First-principles data

CrRu$_{5}$ (Cm) was studied in r²SCAN, where its d ln M/d ln V equals 3.70 and its incompressibility K equals 280 GPa.

Gd2Au5Al10Si2 (I4/mmm) was studied in r²SCAN, where its d ln M/d ln V equals 0.04 and its incompressibility K equals 112 GPa.

Ca$_{3}$InO (Pm-3m) was studied in r²SCAN, where its d ln M/d ln V equals 0.14 and its incompressibility K equals 54.1 GPa.

Within r²SCAN, SrCa$_{3}$Au (Cm) is found to have a d ln M/d ln V of -0.44 and an incompressibility K of 20.5 GPa.

ZrCo$_{4}$Cu (F-43m) was studied in r²SCAN, where its d ln M/d ln V equals 1.09.

Within r²SCAN, La$_{2}$CoNi$_{3}$ (R-3m) is found to have a d ln M/d ln V of 4.42 and an incompressibility K of 90.6 GPa.

Within r²SCAN, Ti$_{6}$ZnSb (Pm-3) is found to have a d ln M/d ln V of 3.55 and an incompressibility K of 113 GPa.

Within r²SCAN, MnRu$_{3}$ (P6$_{3}$/mmc) is found to have a d ln M/d ln V of 1.91 and an incompressibility K of 234 GPa.

MnFeSi (P-62m) was studied in r²SCAN, where its d ln M/d ln V equals 0.66 and its incompressibility K equals 169 GPa.

Within r²SCAN, Mn4CuZnN2 (Amm2) is found to have a d ln M/d ln V of 0.78 and an incompressibility K of 112 GPa.

CuMgCr$_{4}$Se$_{8}$ (F-43m) was studied in r²SCAN, where its d ln M/d ln V equals 0.54 and its incompressibility K equals 74.4 GPa.

Within r²SCAN, Hf2FeNiIr2Al2 (P-4m2) is found to have a d ln M/d ln V of 4.95 and an incompressibility K of 191 GPa.

Within r²SCAN, TiFeAs (P-62m) is found to have a d ln M/d ln V of 1.78 and an incompressibility K of 154 GPa.

Within r²SCAN, MnCrVS4 (Cm) is found to have a d ln M/d ln V of 0.48 and an incompressibility K of 75.4 GPa.

Co$_{5}$Ir (C2/m) was studied in r²SCAN, where its d ln M/d ln V equals 0.46 and its incompressibility K equals 213 GPa.

LaMnZn$_{11}$ (C2/m) was studied in r²SCAN, where its d ln M/d ln V equals 0.48 and its incompressibility K equals 85.6 GPa.